Simulation summary

barium scandium phosphide (BaScP) (P4/nmm, #129); r2SCAN; unit cell volume: 193.8 Å³; number of formula units Z: 2
Sr2Ca2Mg (I4/mmm); MACE-MPA-0 (machine-learned potential); unit cell volume (Z = 2): 427.9 Å³
manganese iron boride (MnFeB<sub>2</sub>) (Amm2, #38); MS-B86bl; unit cell volume: 65.77 Å³; number of formula units Z: 2; volume per atom: 8.221 Å³
nickel scandium oxide (NiSc<sub>2</sub>O<sub>5</sub>) (C2/m, #12); r2SCAN+U; unit cell volume (32 atoms): 339.5 Å³
lead magnesium molybdenum oxide (Pb<sub>2</sub>MgMoO<sub>6</sub>) (I4/m, #87); PBE; unit cell volume (Z = 2): 263.7 Å³
Ba2Pb4HfO8 (I4/mmm); HSE06; unit cell volume: 564.9 Å³; number of formula units Z: 2
tin antimonide (Sn<sub>7</sub>Sb) (I-42m, #121); PBEsol; unit cell volume: 433.3 Å³; number of formula units Z: 2; volume per atom: 27.08 Å³
lutetium iron phosphide (LuFe<sub>4</sub>P<sub>12</sub>) (Im-3, #204); r2SCAN; unit cell volume: 463.8 Å³; number of formula units Z: 2
hcp rhodium; LDA; unit cell volume: 26.69 Å³; number of atoms in the cell: 2
scandium gallium nitride (ScGaN<sub>2</sub>) (R3m, #160); PET-OMat-S+D3(BJ) (machine-learned potential); unit cell volume (hexagonal axes): 155.7 Å³; number of formula units Z: 3
LiScSTe (P3m1); PBEsol; unit cell volume (4 atoms): 93.14 Å³
YGePo (P-3m1, #164); r2SCAN; unit cell volume: 182.2 Å³; number of atoms in the cell: 6
BaPd2As2 (P4/mmm); PW91; unit cell volume (5 atoms): 113.0 Å³
Ir-Cu-Al compound IrCuAl<sub>2</sub> (P4/mmm, #123); PET-OMat-S (machine-learned potential); unit cell volume (4 atoms): 54.14 Å³; volume per atom: 13.54 Å³
tetragonal BaTiO3 (P4mm); LDA; unit cell volume (5 atoms): 61.61 Å³
NaInSe2 (R-3m); revTPSS; unit cell volume (hexagonal axes, 12 atoms): 289.6 Å³